Calculated properties

When NaO3 in Imm2 is calculated with derived from displacements and Berry phases for the dielectric response (r2SCAN), the average polar-mode frequency ⟨ω⟩ is 218 cm-1.